- CoLaN<sub>3</sub> in #2: r2SCAN EFG V<sub>zz</sub> (La) -10.2 ×10²¹ V/m², quadrupole asymmetry parameter for lanthanum 0.95, magnitude of e²qQ/h at the La site 50.6 MHz, frequency of the uppermost La NQR line 9.79 MHz, EFG V<sub>zz</sub> (Co) 4.68 ×10²¹ V/m², quadrupole asymmetry parameter for cobalt 0.93
- CsRb2AlSb2 in Ibam: r²SCAN+rVV10 EFG V<sub>zz</sub> (Sb) -17.4 ×10²¹ V/m², quadrupole asymmetry parameter for antimony 0.39, magnitude of e²qQ/h at the Sb site 229 MHz, frequency of the uppermost Sb NQR line 66.7 MHz
- NpBr<sub>3</sub> in #176: r²SCAN+U EFG V<sub>zz</sub> (Br) -10.4 ×10²¹ V/m², quadrupole asymmetry parameter for bromine 0.51, magnitude of e²qQ/h at the Br site 77.8 MHz, frequency of the uppermost Br NQR line 40.6 MHz
- Sr3Ag2Au in Cmmm: r2SCAN EFG V<sub>zz</sub> (Ag) -0.49 ×10²¹ V/m², quadrupole asymmetry parameter for silver 0.26
- Cu6TaNbS8 in P-4m2, No. 115: r2SCAN EFG V<sub>zz</sub> (Ta) -0.26 ×10²¹ V/m², quadrupole asymmetry parameter for tantalum 0.00, magnitude of e²qQ/h at the Ta site 20.1 MHz, frequency of the uppermost Ta NQR line 4.31 MHz, EFG V<sub>zz</sub> (Nb) 0.102 ×10²¹ V/m², quadrupole asymmetry parameter for niobium 0.00
- Pd<sub>7</sub>Ca<sub>3</sub>P<sub>2</sub> in #65: r2SCAN EFG V<sub>zz</sub> (P) -0.94 ×10²¹ V/m², quadrupole asymmetry parameter for phosphorus 0.44
- BiPbTlS<sub>3</sub> in #11: r²SCAN+rVV10 EFG V<sub>zz</sub> (Tl) -6.86 ×10²¹ V/m², quadrupole asymmetry parameter for thallium 0.06, EFG V<sub>zz</sub> (Pb) -6.45 ×10²¹ V/m², quadrupole asymmetry parameter for lead 0.77, EFG V<sub>zz</sub> (Bi) 2.65 ×10²¹ V/m², quadrupole asymmetry parameter for bismuth 0.73
- IrK<sub>2</sub>Cs<sub>2</sub>O<sub>6</sub> in #12: r2SCAN EFG V<sub>zz</sub> (Cs) -10.2 ×10²¹ V/m², quadrupole asymmetry parameter for cesium 0.43, magnitude of e²qQ/h at the Cs site 0.844 MHz, frequency of the uppermost Cs NQR line 0.177 MHz, EFG V<sub>zz</sub> (K) 2.84 ×10²¹ V/m², quadrupole asymmetry parameter for potassium 0.21
- GaZrBr5 in C2/c: r²SCAN+rVV10 EFG V<sub>zz</sub> (Ga) -1.26 ×10²¹ V/m², quadrupole asymmetry parameter for gallium 0.34, magnitude of e²qQ/h at the Ga site 5.21 MHz, frequency of the uppermost Ga NQR line 2.66 MHz, EFG V<sub>zz</sub> (Zr) 11.2 ×10²¹ V/m², quadrupole asymmetry parameter for zirconium 0.16
- BaPd3Si in Imma: r2SCAN EFG V<sub>zz</sub> (Ba) -4.62 ×10²¹ V/m², quadrupole asymmetry parameter for barium 0.45, magnitude of e²qQ/h at the Ba site 26.4 MHz, frequency of the uppermost Ba NQR line 13.6 MHz, EFG V<sub>zz</sub> (Si) -4.45 ×10²¹ V/m², quadrupole asymmetry parameter for silicon 0.05
- Mo<sub>2</sub>Ra<sub>3</sub>O<sub>6</sub>N<sub>2</sub> in #166: r2SCAN EFG V<sub>zz</sub> (Mo) -2.52 ×10²¹ V/m², quadrupole asymmetry parameter for molybdenum 0.00, magnitude of e²qQ/h at the Mo site 1.34 MHz, frequency of the uppermost Mo NQR line 0.402 MHz, EFG V<sub>zz</sub> (O) -4.24 ×10²¹ V/m², quadrupole asymmetry parameter for oxygen 0.01
- RuTaAs in #62: r2SCAN EFG V<sub>zz</sub> (Ta) -13.7 ×10²¹ V/m², quadrupole asymmetry parameter for tantalum 0.46, magnitude of e²qQ/h at the Ta site 1048 MHz, frequency of the uppermost Ta NQR line 220 MHz, EFG V<sub>zz</sub> (Ru) 0.67 ×10²¹ V/m², quadrupole asymmetry parameter for ruthenium 0.96